Computed values

HISS gives the (100) surface of monoclinic Sr₂CaZn₉ (space group C2/m) (13.5 Å thick film) (remark: doubtful: it includes the strain energy of another functional's geometry) a surface energy of 0.63 J/m². r2SCAN+SOC gives p-type carriers in tetragonal AgCuAl₂Se₄ (space group I4̄2m) (remark: The undoped crystal's own electrons and holes change the coefficient by 10 μV/K or more up to 10¹⁸ per cm³ at 900 K, and the second set's often at heavier doping and lower temperature too. Those values hang on the gap, and on giving electrons and holes the same relaxation time. r2SCAN usually makes a gap too narrow. HSE06 gives these bands a gap of 1.68 eV) a maximum power factor divided by relaxation time at 300 K with a Seebeck coefficient magnitude of at least 100 μV/K of 10 ×10¹⁰ W/(m K² s). r2SCAN+rVV10 gives monoclinic Nd₁₂C₆I₁₇ (space group C2/c) an electron occupation of the 5d subshell per neodymium atom of 2.1, an electron occupation of the 2p subshell per carbon atom of 3.1, an electron occupation of the 5p subshell per iodine atom of 5.3 and a normalized first moment of the occupied I 5p projected density of states about the VBM of -3.93 eV. HSE06 predicts that rhombohedral ordered AlP₀.₅Sb₀.₅ (space group R3m) (+2.25% [0001] uniaxial strain, lateral dimensions fixed) has a calculated band gap of 0.98 eV.